DFT results

r²SCAN+rVV10 gives C7H7CaNO6 (C2/c) a bulk modulus B of 25 GPa.

PET-OMAD-S (machine-learned potential) gives ZnHgSeTe (P3m1) a lowest zone-center optical phonon frequency (negative if imaginary) of 20.43 cm^-1.

r2SCAN predicts that BaPtSn2Si (I4mm) has a volume-specific absorption cross-section σ_abs/V of a small sphere in H₂O (400–700 nm) of 13 μm²/μm³ and a volume-specific absorption cross-section σ_abs/V of a small sphere in H₂O (700–1350 nm) of 6.1 μm²/μm³.

r²SCAN + SOC gives BaAl2Si2 (I4/mmm) (remark: The undoped crystal's own electrons and holes change the coefficient by 10 μV/K or more up to 10²¹ per cm³ at 300 K, up to 10²¹ at 600 K and up to 10²¹ at 900 K, and the second set's often at heavier doping and lower temperature too. Those values hang on the overlap, and on giving electrons and holes the same relaxation time. r2SCAN can close a real gap. HSE06 gives these bands no gap) a Seebeck coefficient along a at zero doping and T = 300 K of -2 uV/K, a Seebeck coefficient along a at zero doping and T = 600 K of -5 uV/K, a Seebeck coefficient along a at zero doping and T = 900 K of -7 uV/K, an undoped thermopower at 300 K with ∇T along c of 11 uV/K, an undoped thermopower at 600 K with ∇T along c of 20 uV/K and an undoped thermopower at 900 K with ∇T along c of 27 uV/K.